{"compound": "LaPt3S4", "space_group": "No. 223", "method": "r2SCAN+rVV10", "cell volume V [Å³]": 301.6, "number of formula units Z": 2, "volume per atom [Å³]": 18.85}
{"compound": "SnZnSe2", "space_group": "No. 156", "method": "vdW-DF2", "cell volume V (Z = 2) [Å³]": 256.2}
{"compound": "Pd2InAl", "space_group": "No. 123", "method": "r2SCAN", "volume of the unit cell [Å³]": 63.34, "number of atoms in the cell": 4}
{"compound": "Pb3S2Br2", "space_group": "C2/m", "method": "MACE-MPA-0 (machine-learned potential)", "volume of the conventional unit cell (Z = 2) [Å³]": 489.2}
{"compound": "Mg2AuIn", "space_group": "Cmmm", "method": "r2SCAN+rVV10", "volume of the unit cell [Å³]": 155.7, "number of formula units Z": 2}
{"compound": "beta-InSe", "method": "r2SCAN+D3(BJ)", "volume of the unit cell [Å³]": 237.5, "number of formula units Z": 4}
{"compound": "Ti3TaC2", "space_group": "R-3m", "method": "PBEsol", "volume of the conventional unit cell (hexagonal axes, Z = 6) [Å³]": 469.8}
{"compound": "TaPd5", "space_group": "C2/m", "method": "r2SCAN", "cell volume V (12 atoms) [Å³]": 181.5}
{"compound": "SrCaMg4O6", "space_group": "C2/m", "method": "rigid-ion Morse (force field)", "conventional cell volume [Å³]": 287.2, "number of atoms in the cell": 24}
{"compound": "orthorhombic SrH2", "method": "revPBE", "unit-cell volume (Z = 4) [Å³]": 185.3}
{"compound": "Zn3PbSn2P6", "space_group": "No. 115", "method": "PBE", "cell volume V [Å³]": 284.0, "number of atoms in the cell": 12, "volume per atom [Å³]": 23.66}
{"compound": "PdNi3Ge2", "space_group": "No. 156", "method": "PBEsol", "volume of the conventional unit cell (12 atoms) [Å³]": 149.4}
{"compound": "K2CaZrS4", "space_group": "No. 10", "method": "PET-OMat-S (machine-learned potential)", "unit cell volume [Å³]": 201.6, "number of atoms in the cell": 8}
{"compound": "K2TaNbO6", "space_group": "Pm", "method": "PBEsol", "unit cell volume [Å³]": 127.4, "number of atoms in the cell": 10}
{"compound": "Co2Ag", "space_group": "No. 164", "method": "MACE-MPA-0 (machine-learned potential)", "cell volume V (6 atoms) [Å³]": 80.35}
{"compound": "InAlTeSe2", "space_group": "No. 8", "method": "PET-OMat-S+D3(BJ) (machine-learned potential)", "unit cell volume (Z = 4) [Å³]": 549.7, "volume per atom [Å³]": 27.48}
{"compound": "Fe3CoGa", "space_group": "No. 8", "method": "r2SCAN", "volume of the conventional unit cell (Z = 4) [Å³]": 238.8}
{"compound": "La8Ni5B12", "space_group": "No. 12", "method": "PBE", "volume of the conventional unit cell (Z = 2) [Å³]": 858.0}
{"compound": "NaSrCeBr6", "space_group": "No. 163", "method": "r2SCAN+U", "cell volume (18 atoms) [Å³]": 639.5}
{"compound": "ScPS4", "space_group": "I-4", "method": "PET-OMAD-S+D3(BJ) (machine-learned potential)", "cell volume V [Å³]": 241.2, "number of atoms in the cell": 12}
{"compound": "Ti6CSb", "space_group": "No. 148", "method": "PBEsol", "volume of the conventional unit cell (hexagonal axes) [Å³]": 379.5, "number of atoms in the cell": 24, "volume per atom [Å³]": 15.81}
{"compound": "Sn3SeS5", "space_group": "No. 146", "method": "PET-OMAD-S+D3(BJ) (machine-learned potential)", "unit cell volume (hexagonal axes) [Å³]": 580.1, "number of atoms in the cell": 27}
{"compound": "BaPd2PSb", "space_group": "P4mm", "method": "MACE-MPA-0 (machine-learned potential)", "unit cell volume (5 atoms) [Å³]": 118.0, "volume per atom [Å³]": 23.60}
{"compound": "Mg2Sc6O", "space_group": "No. 225", "method": "mBEEF", "unit cell volume (Z = 4) [Å³]": 762.0}